First-principles data

Si(001)/SiO2 interface with roughness and interstitial Cl, 0.84 × 10¹⁴ atoms per square centimeter by r²SCAN (remark: another sort of site lies lower; an idealized interface; this method failed its lab check) → interface segregation energy E_seg with respect to bulk Si -2.34 eV, electron potential energy step due to the dopant, SiO2 side minus Si side -0.16 eV
Ni2AuSe4 in #2 by r²SCAN (remark: metallic, and in good metals electrons carry most of the heat) → Pugh ratio (K/G) 3.00, compressional wave velocity 2.59 km s⁻¹, speed of sound (transverse waves) 1.25 km s⁻¹, average sound velocity 1.40 km s⁻¹, Debye temperature 149 K, minimum lattice thermal conductivity 0.36 W m⁻¹ K⁻¹
Li2Ba2TcO6 in R-3m by HSE06 → calculated electronic band gap 1.37 eV
Nd3TaO7 in #20 by r²SCAN → square root of the per-axis mean-square displacement (MSD) of Nd at 0 K 0.032 Å, square root of the per-axis mean-square displacement (MSD) of Ta at 0 K 0.027 Å, square root of the per-axis mean-square displacement (MSD) of O at 0 K 0.058 Å